Q: What does r2SCAN meta-GGA give for wurtzstannite Cu2MnGeS4?
A: The field gradient Vzz (Cu) is -1.57 ×10²¹ V/m², the field gradient's asymmetry (Cu) is 0.73, the quadrupole coupling size (Cu) is 8.36 MHz, the highest NQR line (Cu) is 4.53 MHz, the field gradient Vzz (Mn) is 1.48 ×10²¹ V/m² and the field gradient's asymmetry (Mn) is 0.11.

Q: What does r²SCAN+rVV10 give for YbMn2Sb2 (P-3m1)?
A: The plasma frequency is 0.47 eV, the rms Fermi velocity is 1.43 ×10⁵ m/s, the resistivity times mean free path is 345 ×10⁻¹⁶ Ω m², the lowest plasma frequency is 0.37 eV, the highest plasma frequency is 0.51 eV and the resistivity times mean free path along best axis is 300 ×10⁻¹⁶ Ω m².

Task: estimate the r2SCAN meta-GGA result for Cs3KH3Br (Pmmm).
Answer: mean distance from K to its 6 nearest neighbours 3.155 Å

Task: estimate the DFT (PBEsol) result for NaBiS2 (R-3m) (remark: without LO-TO splitting).
Answer: highest zone-center phonon 252 cm⁻¹

Task: estimate the r²SCAN+rVV10 result for Ba6SbAs2P (P2_1/c).
Answer: energy above hull 97 meV/atom, cohesive energy 3.80 eV/atom, density 4.42 g/cm³ and formation energy with spin-orbit coupling -1.222 eV/atom

Q: What does r2SCAN meta-GGA give for Fe3Ni4 intermetallic (I4/mmm)?
A: The magnetic moment is 1.62 μB per atom.

Task: estimate the r2SCAN meta-GGA result for Mg2MoO4(SeO3) (P21).
Answer: elastic constant (C11) 117 GPa, elastic constant (C12) 33.7 GPa, elastic constant (C13) 46.7 GPa, elastic constant (C22) 59.0 GPa, elastic constant (C23) 40.3 GPa and elastic constant (C33) 120 GPa

Q: What does DFT (PBEsol) give for ScCo2In intermetallic (Fm-3m)?
A: The lowest optical phonon at the zone centre (negative if imaginary) is 193.8 cm⁻¹.

Q: What does r²SCAN+rVV10 give for KAsS3 (P21)?
A: The electron mass (at 10° from a) is 0.58 m_e, the electron mass (along b) is 0.62 m_e and the electron mass (at 10° from the normal to the ab plane) is 0.99 m_e.

Task: estimate the r2SCAN meta-GGA result for Sc6PtAg5 (Immm).
Answer: reflectance (450 nm) 34 %, reflectance (550 nm) 34 %, reflectance (633 nm) 50 % and reflectance (650 nm) 52 %

Q: What does r2SCAN meta-GGA give for the bismuth tantalum tungsten oxide BiTaW2O10 (Amm2)?
A: The electron mass (along a) is 0.30 m_e, the electron mass (along b) is 0.64 m_e and the electron mass (along c) is 1.5 m_e.

Q: What does HSE06 + SOC give for the InGaP (In content 62.5%)/AlAs heterojunction, coherently strained to (001)-oriented GaAs?
A: The electron barrier from the first layer into the second is 0.111 eV, the hole barrier from the first layer into the second is 0.115 eV, the computed first layer's gap is 1.745 eV and the computed second layer's gap is 1.971 eV.

Q: What does DFT (PBEsol) give for Ti2PtAl3 intermetallic (R-3m)?
A: The density of states within about 0.2 eV of the Fermi level is 0.962 states/eV per atom, the shear modulus (Hill average) is 95.69 GPa, the Young's modulus (Hill average) is 236.2 GPa, the elastic constant C11 is 260.2 GPa, the elastic constant C12 is 70.45 GPa and the elastic constant C13 is 92.25 GPa.

Q: What does r2SCAN meta-GGA give for Sc2Mg3Zr intermetallic (P4/mmm)?
A: The unscreened plasma energy of free electrons is 2.70 eV, the least unscreened plasma energy over polarisations is 2.24 eV, the lowest plasmon is 12.61 eV, the plasmonic quality −ε1/ε2 at 633 nm is 0.09, the sunlight absorbed by an opaque piece is 41 % and the daylight through a 10 nm film is 21 %.

Task: estimate the r2SCAN meta-GGA result for ordered Mg7Ga0.5Al0.5 (P-6m2).
Answer: bulk modulus 43 GPa

Task: estimate the r2SCAN meta-GGA result for La2RhIrGe4 (Amm2).
Answer: mean Bader basin volume (La) 22.0 Å³, mean Bader basin volume (Rh) 20.2 Å³, mean Bader basin volume (Ir) 22.9 Å³ and mean Bader basin volume (Ge) 19.8 Å³

Task: estimate the HSE06 hybrid DFT result for the niobium manganese silicide Nb2Mn3Si (R-3m) (remark: doubtful: the cells may be in different spin or electronic states, so their differences needn't come from the stated change).
Answer: lowest optical phonon at the zone centre (negative if imaginary) 61.95 cm⁻¹

Q: What does r²SCAN + SOC give for ordered CdTe0.75Se0.25 (R3m) (remark: The undoped crystal's own electrons and holes change the coefficient by 10 μV/K or more up to 10¹⁹ per cm³ at 900 K, and the second set's often at heavier doping and lower temperature too. Those values hang on the gap, and on giving electrons and holes the same relaxation time. r2SCAN usually makes a gap too narrow. HSE06 gives these bands a gap of 0.91 eV)?
A: The undoped Seebeck coefficient (300 K) is -540 μV/K, the undoped Seebeck coefficient (600 K) is -327 μV/K and the undoped Seebeck coefficient (900 K) is -239 μV/K.

Q: What does r2SCAN meta-GGA give for Rh3Te2 (Cmcm)?
A: The shear modulus is 56.1 GPa, the Young's modulus is 151 GPa, the Poisson ratio is 0.34, the density is 10.4 g/cm³, the hydrostatic bulk modulus is 160 GPa and the universal anisotropy index is 0.16.

Q: What does r2SCAN meta-GGA give for the lithium thallium rhodium fluoride LiTl2Rh3F12 (R-3m)?
A: The electrons per atom (filled shells, F 2p) is 5.6 and the band centre from the valence band top (filled shells, F 2p) is -4.49 eV.

Q: What does r2SCAN meta-GGA give for Hf2Co2Cu intermetallic (Immm)?
A: The mean field temperature is 350 K and the Curie Weiss temperature is 312 K.

Q: What does DFT (PBEsol) give for KAg2SbSe4 (I-42m)?
A: The density of states within about 0.2 eV of the Fermi level is 0.034 states/eV per atom.

Q: What does r2SCAN meta-GGA give for the strontium gallium aluminum germanide Sr3GaAlGe2 (Imm2)?
A: The mean Bader charge (Sr) is 1.33 e, the mean Bader charge (Ga) is -1.04 e, the mean Bader charge (Al) is 0.83 e and the mean Bader charge (Ge) is -1.89 e.

Q: What does r2SCAN meta-GGA give for TaSn2 intermetallic (Fddd)?
A: The shear modulus is 53.0 GPa, the Young's modulus is 137 GPa, the Poisson ratio is 0.30, the density is 10.4 g/cm³, the hydrostatic bulk modulus is 111 GPa and the universal anisotropy index is 0.28.

Task: estimate the r2SCAN meta-GGA result for Pd6BP (P-31c).
Answer: mean Bader basin volume (Pd) 16.2 Å³, mean Bader basin volume (B) 6.1 Å³ and mean Bader basin volume (P) 11.8 Å³

Task: estimate the AMSET without the carriers' screening of phonons (r²SCAN's bands fitted to HSE06's, with spin-orbit coupling) result for the cadmium zinc selenide Cd2ZnSe3 (Imm2).
Answer: mobility of electrons at 300 K by AMSET 418 cm²/(V s), peak power factor with electrons at 300 K by AMSET 2.7 μW/(cm K²), Seebeck coefficient with 10¹⁹ electrons per cm³ at 300 K by AMSET -83 μV/K, peak figure of merit with electrons at 300 K for an assumed lattice 0.08, mobility of electrons at 300 K by AMSET along the second-best axis 420 cm²/(V s) and rate at which polar phonons scatter electrons in the pure crystal at 300 K 32.5 per ps

Task: estimate the PET-OMat-S (machine-learned potential) result for stannite-type Cu2HgSnS4 (-3% isotropic strain within the (001) plane).
Answer: energy relative to the unstrained cell 8.901 meV/atom and mean in-plane stress, positive in tension -2.196 GPa

Task: estimate the r2SCAN meta-GGA result for B20 FeGe (for T = 300 K).
Answer: median free path (heat carriers) 26 nm, median speed (heat carriers) 2.7 km/s and median lifetime (heat carriers) 7.6 ps

Task: estimate the DD-RSH-CAM result for Si vacancy in Li2MgSi (P-43m) (remark: further charges may be stable).
Answer: transition level above valence band (+2/+1) 0.37 eV, transition level below conduction band (+2/+1) 0.07 eV, transition level above valence band (+1/0) 0.43 eV and transition level below conduction band (+1/0) 0.02 eV

Task: estimate the r²SCAN+rVV10 result for the rubidium cobalt platinum sulfide Rb2CoPt2S4 (C2/m).
Answer: energy above hull 25 meV/atom, cohesive energy 4.28 eV/atom, density 5.81 g/cm³ and formation energy with spin-orbit coupling -0.804 eV/atom

Task: estimate the DFT (PBEsol) result for the sodium lutetium oxide NaLuO2 (I4_1/amd).
Answer: lowest optical phonon at the zone centre (negative if imaginary) 88.99 cm⁻¹, mean lattice thermal conductivity at 300 K 8.673 W/(m K), lattice thermal conductivity across the c axis at 300 K 9.554 W/(m K), lattice thermal conductivity along the c axis at 300 K 6.912 W/(m K) and mean lattice thermal conductivity at 300 K with a single isotope of each element 8.675 W/(m K)

Task: estimate the RPBE result for HfCuSiAs (P4/nmm).
Answer: adsorption energy of H by RPBE -0.37 eV